formula  symmetry  theory  remark  total magnetic moment [μB/formula unit]
K2Pt7  R-3m  r2SCAN  -  0.00
rhombohedral Cs₂NaAs₃O₉  R3  r2SCAN  -  0.00
LuWN3  Pna21  r2SCAN+rVV10  -  0.00
trigonal In₅Al₇N₇  P3m1  r2SCAN  -  0.00
tetragonal UAsS  P4/nmm  HSE06  -  2.69
trigonal CuInAlTe₄  P3̄m1  r2SCAN+rVV10  -  0.00
(C4H6O4)(HCl)2  P-1  r2SCAN+D4  -  0.00
tetragonal TaFeRu₂  P4/mmm  PBEsol+SOC  other calculations of this phase find no net moment  1.78
BaMoS3  Pm  r2SCAN  -  0.00
tetragonal ZrPt₅Co₂  I4/mmm  PBEsol  another spin order may be lower  4.68
tetragonal CaTa₂O₆ (calcium metatantalate)  P4/mmm  r2SCAN  -  0.00
cubic Sc₄Sn₃  I4̄3d  PBEsol  -  0.00
orthorhombic ScAg₂Al₅  Pmma  r2SCAN  -  0.00
cubic HgS (mercury sulfide)  Pa3̄  HSEsol  -  0.00
monoclinic V₆Cu₇Al  C2/m  r2SCAN  -  0.00
orthorhombic Ti₂Cu₂SiP  Pmc2₁  r2SCAN  -  0.00